A Sr$_{\mathrm{Ag}}$ center in tetragonal AgLaOTe [P4/nmm, No. 129] was studied in r²SCAN with HSE06 band edges (remark: further charges may be stable), where its zero-phonon line (ZPL) for hole capture at q = -1 equals 1.70 eV, its Franck–Condon shift for hole capture at charge -1 equals 0.37 eV, its mean energy of the phonons coupled to hole capture by a centre of charge -1 equals 17 meV, its lower-bound estimate of the Huang–Rhys parameter S for hole trapping in charge state -1 equals 21.6, its classical barrier ΔE$_b$ for non-radiative hole capture in the -1 charge state equals 1.19 eV and its photoluminescence peak energy for radiative recombination of a valence-band hole with the defect in charge state -1 equals 1.33 eV.

Within r²SCAN+U shifted to the HSE06 gap, Ba2VO3F [Pmmn] is found to have a direct absorption edge (α = 1 μm⁻¹) of 2.90 eV, a calculated offset of the absorption onset above the band gap of 0.27 eV, a direct absorption edge (α = 10 μm⁻¹) of 5.13 eV, a coefficient of direct absorption for 589 nm light of 0.00 per μm and an ideal solar conversion efficiency of a 0.5 micron thick PV cell without phonon-assisted absorption of 2.5 %.

Within HSE06 with spin–orbit coupling, BaMg4Ge3 [P4/mmm] is found to have an intrinsic carrier conc. (T = 300 K) of 7.6e+19 per cm³, an intrinsic carrier conc. (T = 600 K) of 1.1e+20 per cm³ and an intrinsic carrier conc. (T = 900 K) of 1.5e+20 per cm³.

ZnS [P3m1] was studied in r2SCAN, where its dimensionless Fröhlich coupling strength for electrons equals 0.530, its polaron binding energy for electrons equals 23 meV and its electron-polaron mass m$_{pol}$ equals 0.21 m_e.